Computed values

crystal & symmetry & case & theory & calculated band gap [eV] & measured \\
\hline
In2GePo & I-42d & - & r2SCAN+rVV10 & 0.00 & - \\
Hf2Zr3VN6 & P-62m & - & hybrid DFT (HSE06) & 0.00 & - \\
BeZn$_3$S$_4$ & I$\bar{4}$2m, no. 121 & - & B3LYP & 4.04 & - \\
monoclinic ZnB12O24H10 & P2_1/c, No. 14 & r2SCAN+rVV10 optimized structure & evGW0 & 9.93 & - \\
Si$_3$GeC$_2$ & Cmc2$_1$, no. 36 & -0.5% uniaxial strain along [100] & hybrid DFT (HSE06) & 1.92 & - \\
Pt$_4$BaB$_4$ & I4/m, no. 87 & (001) surface plane, 7.0 Å film & rev-vdW-DF2 & 0.00 & - \\
MoV$_2$Ti & Immm, no. 71 & - & DFT (r2SCAN) & 0.00 & - \\
CuAu$_3$ & Pm$\bar{3}$m, no. 221 & -1% biaxial strain in the (110) plane & WC & 0.00 & unstrained CuAu3 (ordered L1_2, Pm-3m): band gap = 0 eV (metallic, no gap) \\